1. Hf8C5 (R-3m): r²SCAN conventional cell volume (hexagonal axes) 594.4 Å³, number of formula units Z 3, volume per atom 15.24 Å³
2. Li3Cs3P2 (R-3m): SCAN+rVV10 conventional cell volume (hexagonal axes, 24 atoms) 753.2 Å³
3. Pb2GeSn (Pmm2): HSE06 conventional cell volume 281.4 Å³, number of atoms in the cell 8
4. In2CuGeO6 (P-6m2): PBE (remark: doubtful) conventional cell volume (Z = 1) 124.0 Å³
5. Mg3LaAs3 (Pnnm): r2SCAN+rVV10 conventional cell volume 706.7 Å³, number of atoms in the cell 28
6. K5SnP3 (P21/c): r2SCAN+rVV10 conventional cell volume (Z = 4) 1064 Å³
7. Zn3BeTe4 (P-43m): r²SCAN conventional cell volume 216.1 Å³, number of atoms in the cell 8
8. Ni15O16 (R-3m): r2SCAN+U conventional cell volume (hexagonal axes) 865.8 Å³, number of formula units Z 3, volume per atom 9.310 Å³